Simulation summary

triclinic Ca$_{3}$MgFe$_{2}$(CO$_{3}$)$_{6}$ (space group P$\bar{1}$) | HSE06 | calculated band-gap energy 4.00 eV